Calculated properties

| Compound | Symmetry | Theory | Result |
|---|---|---|---|
| Ba₃NiRu₂Ir₃Sb₂As₄ | P1 | PET-OMat-S (machine-learned potential) | conventional cell volume 344.1 Å³; number of formula units Z 1 |
| FeAl2 | Fddd | DFT (r2SCAN) | conventional cell volume 312.7 Å³; number of formula units Z 8 |
| La3Rh7P4 | C2/m | DFT (r2SCAN) | unit cell volume (28 atoms) 478.2 Å³; volume per atom 17.08 Å³ |
| tausonite (SrTiO₃) | - | DFT-PBE | volume of the conventional unit cell 61.22 Å³; number of formula units Z 1 |
| RbTlIn₆Ga₄O₁₆ | P2/m | DFT (r2SCAN) | unit-cell volume (28 atoms) 353.6 Å³ |
| PtNiGeSi | P4mm | DFT-PBE | volume of the conventional unit cell 56.81 Å³; number of formula units Z 1 |
| CaSiO₃ | P2₁/c | DFT (r2SCAN) | volume of the conventional unit cell 490.8 Å³; number of formula units Z 8 |
| TmPd₂Ge₂ | I4/mmm | DFT (r2SCAN) | unit cell volume (10 atoms) 178.7 Å³ |
| BaCdO₂ | Pnma | hybrid DFT (HSE06) | cell volume 270.2 Å³; number of formula units Z 4; volume per atom 16.89 Å³ |
| La₂Rh | R3̄m | N12 | conventional cell volume (hexagonal axes, 9 atoms) 273.1 Å³; volume per atom 30.34 Å³ |
| TaVC₂ | P4/mmm | DFT-PBE | unit-cell volume (Z = 1) 41.05 Å³ |
| TaNbFe₆ | P4/mmm | SevenNet-0 (machine-learned potential) | unit cell volume 103.9 Å³; number of formula units Z 1 |
| rocksalt CsF | - | RPBE | unit-cell volume 243.2 Å³; number of atoms in the cell 8 |
| SiGeC₃ | Cm | DFT-PBEsol | unit cell volume 204.9 Å³; number of atoms in the cell 20 |